formula & symmetry & system & method & result \\
\hline
AgCuSb2Se4 & C2 & at 300 K & r²SCAN+rVV10 & phononic part of the thermal conductivity for heat flow along the crystallographic a axis 0.72 W/m·K; κL along b 0.52 W/m·K; LTC along the c-axis 0.86 W/m·K \\
SrSe2 & I4/mcm & at 600 K & r²SCAN+rVV10 & lattice heat conductivity 1.6 W/m·K; monoisotopic lattice thermal conductivity 1.6 W/m·K; phonon thermal conductivity for a grain size of 100 nm 1.4 W/m·K; lattice thermal diffusivity (D_lat) 1.1 mm²/s; heat capacity at constant volume (Cv) 1.50 MJ/(m³ K); heat-capacity-weighted anharmonic phonon linewidth as a percentage of frequency 4.6 \\
NiCo5O12 & P-1 & at 600 K & r²SCAN+U+rVV10 & lattice heat conductivity 56 W/m·K; monoisotopic lattice thermal conductivity 56 W/m·K; phonon thermal conductivity for a grain size of 100 nm 37 W/m·K; lattice thermal diffusivity (D_lat) 15 mm²/s; heat capacity at constant volume (Cv) 3.77 MJ/(m³ K); heat-capacity-weighted anharmonic phonon linewidth as a percentage of frequency 0.67 \\
MgZn2TeO6 & C2/c & at 600 K & r2SCAN meta-GGA & lattice heat conductivity 5.5 W/m·K; monoisotopic lattice thermal conductivity 5.5 W/m·K; phonon thermal conductivity for a grain size of 100 nm 3.6 W/m·K; lattice thermal diffusivity (D_lat) 1.6 mm²/s; heat capacity at constant volume (Cv) 3.34 MJ/(m³ K); heat-capacity-weighted anharmonic phonon linewidth as a percentage of frequency 3.2 \\